First-principles data

Q: What does MACE-MPA-0 (machine-learned potential) give for InCr2Y6N3 [C2/m, monoclinic] (remark: not the ground state)?
A: The unit cell volume (Z = 2) is 488.2 Å³.

Q: What does DFT (PBEsol) give for Zn2Mg2S3Se [P3m1, trigonal]?
A: The unit cell volume is 173.3 Å³ and the number of formula units Z is 1.

Q: What does r2SCAN meta-GGA give for Ru3Co [P4/mmm, tetragonal]?
A: The unit cell volume (Z = 1) is 50.87 Å³.

Task: estimate the rev-vdW-DF2 result for water [P42nm, tetragonal].
Answer: unit cell volume 36.74 Å³ and number of atoms in the cell 6

Task: estimate the PET-MAD-S 1.6 (machine-learned potential) result for La2Ir2GeSi [P4mm].
Answer: unit cell volume 132.5 Å³ and number of formula units Z 1

Q: What does DFT (PBEsol) give for Mg4Au3In [P4/mmm]?
A: The unit cell volume (Z = 1) is 146.2 Å³.

Q: What does r2SCAN meta-GGA give for MoBi6O12 [R-3, rhombohedral]?
A: The unit cell volume (hexagonal axes, Z = 3) is 877.2 Å³.

Task: estimate the rVV10 result for CoSbSe4 [C2/m, monoclinic].
Answer: unit cell volume 278.7 Å³ and number of formula units Z 2

Task: estimate the r2SCAN meta-GGA result for HgCd2S3 [P3m1, trigonal].
Answer: unit cell volume 154.3 Å³ and number of formula units Z 1

Q: What does rev-vdW-DF2 give for Ge6Se2Te3S [C2, monoclinic]?
A: The unit cell volume is 625.6 Å³, the number of formula units Z is 2 and the volume per atom is 26.07 Å³.

Task: estimate the r2SCAN meta-GGA result for bismuth pyrotitanate [Ima2, orthorhombic].
Answer: unit cell volume (44 atoms) 572.9 Å³

Task: estimate the r2SCAN+U result for α-MnTe2O5.
Answer: unit cell volume 1007 Å³ and number of formula units Z 8

Task: estimate the r2SCAN meta-GGA result for CdLaMg4 [P4/mmm, tetragonal].
Answer: unit cell volume 148.0 Å³, number of atoms in the cell 6 and volume per atom 24.67 Å³

Q: What does r2SCAN+U give for Cr3O6H2 [C2/m, monoclinic]?
A: The unit cell volume (Z = 2) is 187.0 Å³.

Task: estimate the r2SCAN meta-GGA result for osbornite (titanium mononitride).
Answer: unit cell volume (Z = 4) 76.27 Å³ and volume per atom 9.534 Å³

Task: estimate the r2SCAN+U result for V2AlO4 [I41/amd, tetragonal].
Answer: unit cell volume 282.5 Å³, number of atoms in the cell 28 and volume per atom 10.09 Å³

Task: estimate the r2SCAN meta-GGA result for caesium tetrafluoroborate [Pnma, orthorhombic].
Answer: unit cell volume 424.6 Å³, number of formula units Z 4 and volume per atom 17.69 Å³

Q: What does DFT (PBE) give for RuSi2 [Fm-3m, cubic]?
A: The unit cell volume is 184.2 Å³ and the number of formula units Z is 4.

Q: What does r2SCAN meta-GGA give for wurtz-stannite CZGSe?
A: The unit cell volume (Z = 2) is 348.6 Å³ and the volume per atom is 21.79 Å³.

Task: estimate the HSE06 hybrid DFT result for CaMg3 [Pm-3m, cubic].
Answer: unit cell volume (4 atoms) 109.3 Å³

Task: estimate the r2SCAN+U result for WRhO4 [Cmmm, orthorhombic].
Answer: unit cell volume (12 atoms) 131.4 Å³ and volume per atom 10.95 Å³

Task: estimate the MACE-MPA-0 (machine-learned potential) result for AgCo2Ti [P4/mmm, tetragonal].
Answer: unit cell volume (4 atoms) 53.18 Å³

Q: What does vdW-DF-cx give for chalcopyrite zinc tin arsenide [I-42d, tetragonal]?
A: The unit cell volume is 403.0 Å³ and the number of atoms in the cell is 16.

Task: estimate the r2SCAN meta-GGA result for InZn2Lu [Fm-3m, cubic].
Answer: unit cell volume (16 atoms) 304.7 Å³ and volume per atom 19.04 Å³

Task: estimate the r2SCAN meta-GGA result for Na2SiS3 [Cmc21].
Answer: unit cell volume (Z = 4) 572.6 Å³ and volume per atom 23.86 Å³

Task: estimate the DFT (PBEsol) result for Ir4TiTa [F-43m, cubic].
Answer: unit cell volume 375.0 Å³ and number of atoms in the cell 24

Task: estimate the DFT (PBE) result for Co2CuGe2 [Pmma, orthorhombic].
Answer: unit cell volume 129.7 Å³ and number of formula units Z 2

Task: estimate the BEEF-vdW result for L21 InNi2U.
Answer: unit cell volume (16 atoms) 277.1 Å³ and volume per atom 17.32 Å³

Q: What does MACE-MPA-0 (machine-learned potential) give for Sn3Cu2La [P6/mmm, hexagonal]?
A: The unit cell volume (Z = 1) is 138.6 Å³.

Q: What does r2SCAN+rVV10 give for silver antimony telluride [R-3m, rhombohedral]?
A: The unit cell volume (hexagonal axes, Z = 3) is 333.6 Å³ and the volume per atom is 27.80 Å³.

Q: What does LDA+SOC give for MgTi2 [I4/mmm, tetragonal]?
A: The unit cell volume is 105.7 Å³ and the number of formula units Z is 2.

Task: estimate the r2SCAN meta-GGA result for Zr2Hf2HgSr3O12 [P1, triclinic].
Answer: unit cell volume (Z = 1) 271.2 Å³